First-principles data

Calculations on Ag8Ge (Cmcm) with r²SCAN+rVV10 yield a formation energy of 0.05 eV per atom.
With r2SCAN meta-GGA, we obtain for CaLa3Sb2 (I4mm) a formation energy of -1.04 eV per atom.